Calculated properties

r²SCAN run on Ag2HfF6 [P-62m, No. 189] finished: occupation n_4d per Ag atom = 10, normalized first moment of the occupied Ag 4d projected density of states about the VBM = -0.38 eV, occupation n_5d per Hf atom = 1.4, normalized first moment of the occupied Hf 5d projected density of states about the VBM = -5.19 eV, occupation n_2p per F atom = 5.6, normalized first moment of the occupied F 2p projected density of states about the VBM = -3.98 eV
r²SCAN run on GdPtSn [P-62m] finished: occupation n_5s per Sn atom = 1.3, band center ε_5s − EF of occupied Sn states = -8.04 eV, occupation n_5p per Sn atom = 2.8, band center ε_5p − EF of occupied Sn states = -3.25 eV
r²SCAN+rVV10 run on CaY4Te5 [I4/m] finished: occupation n_4d per Y atom = 2.3, occupation n_5s per Te atom = 1.7, band center ε_5s − EF of occupied Te states = -12.92 eV, occupation n_5p per Te atom = 4.7, band center ε_5p − EF of occupied Te states = -4.58 eV
r²SCAN run on Ca10Al6Si13N30 [P1, No. 1] finished: occupation n_3p per Al atom = 0.9, normalized first moment of the occupied Al 3p projected density of states about the VBM = -4.89 eV, occupation n_3p per Si atom = 1.2, normalized first moment of the occupied Si 3p projected density of states about the VBM = -5.77 eV, occupation n_2p per N atom = 4.6, normalized first moment of the occupied N 2p projected density of states about the VBM = -4.00 eV
r²SCAN run on Ti5Re4Rh [P4/mmm, No. 123] finished: occupation n_3d per Ti atom = 2.9, band center ε_3d − EF of occupied Ti states = -2.00 eV, occupation n_5d per Re atom = 6.1, band center ε_5d − EF of occupied Re states = -2.13 eV, occupation n_4d per Rh atom = 8.3, band center ε_4d − EF of occupied Rh states = -3.18 eV
r²SCAN+U run on MgCo3P8O24 [C2, No. 5] finished: occupation n_3d per Co atom = 7.2, normalized first moment of the occupied Co 3d projected density of states about the VBM = -2.15 eV, occupation n_3p per P atom = 1.1, normalized first moment of the occupied P 3p projected density of states about the VBM = -6.57 eV, occupation n_2p per O atom = 5.0, normalized first moment of the occupied O 2p projected density of states about the VBM = -3.93 eV
r²SCAN run on Nd2Ni2Al [Immm, No. 71] finished: occupation n_5d per Nd atom = 2.3, band center ε_5d − EF of occupied Nd states = -2.06 eV, occupation n_3d per Ni atom = 8.9, band center ε_3d − EF of occupied Ni states = -1.85 eV, occupation n_3p per Al atom = 2.3, band center ε_3p − EF of occupied Al states = -2.29 eV
r²SCAN run on Y2Cu5Ga5 [Pmmm, No. 47] finished: occupation n_4d per Y atom = 2.2, band center ε_4d − EF of occupied Y states = -2.35 eV, occupation n_3d per Cu atom = 9.7, band center ε_3d − EF of occupied Cu states = -3.52 eV, occupation n_4s per Ga atom = 1.1, band center ε_4s − EF of occupied Ga states = -7.20 eV
r²SCAN run on Mg2PdSn2 [I41/amd, No. 141] finished: occupation n_4d per Pd atom = 9.5, band center ε_4d − EF of occupied Pd states = -4.02 eV, occupation n_5s per Sn atom = 1.6, band center ε_5s − EF of occupied Sn states = -7.97 eV, occupation n_5p per Sn atom = 3.4, band center ε_5p − EF of occupied Sn states = -3.44 eV
r²SCAN run on Rb2GdF5 [Pnma, No. 62] finished: occupation n_4p per Rb atom = 6.0, normalized first moment of the occupied Rb 4p projected density of states about the VBM = -7.06 eV, occupation n_5d per Gd atom = 1.0, normalized first moment of the occupied Gd 5d projected density of states about the VBM = -2.02 eV, occupation n_4f per Gd atom = 7.1, normalized first moment of the occupied Gd 4f projected density of states about the VBM = -0.70 eV
r²SCAN run on AgNiSnS4 [Imma, No. 74] finished: occupation n_5p per Sn atom = 2.0, occupation n_3p per S atom = 4.7, band center ε_3p − EF of occupied S states = -3.36 eV
r²SCAN+rVV10 run on CsPb2InBr8 [P-1, No. 2] finished: occupation n_5p per Cs atom = 6.0, normalized first moment of the occupied Cs 5p projected density of states about the VBM = -6.70 eV, occupation n_6s per Pb atom = 2.0, normalized first moment of the occupied Pb 6s projected density of states about the VBM = -6.35 eV, occupation n_6p per Pb atom = 1.4, occupation n_5s per In atom = 0.9
r²SCAN+rVV10 run on C11H13N3O3 [P-1, No. 2] finished: occupation n_2p per N atom = 3.1, normalized first moment of the occupied N 2p projected density of states about the VBM = -4.14 eV
r²SCAN run on Sm2Ru3Sn5 [I-43m, No. 217] finished: occupation n_5p per Sn atom = 2.5, band center ε_5p − EF of occupied Sn states = -2.71 eV
r²SCAN run on SrB2O4 [Pbcn] finished: occupation n_2p per B atom = 1.1, normalized first moment of the occupied B 2p projected density of states about the VBM = -4.62 eV, occupation n_2p per O atom = 5.0, normalized first moment of the occupied O 2p projected density of states about the VBM = -2.58 eV
r²SCAN run on VNi6Al [P4/mmm, No. 123] finished: occupation n_3d per V atom = 3.9, band center ε_3d − EF of occupied V states = -2.98 eV, occupation n_3d per Ni atom = 8.9, band center ε_3d − EF of occupied Ni states = -2.28 eV, occupation n_3p per Al atom = 2.5, band center ε_3p − EF of occupied Al states = -4.44 eV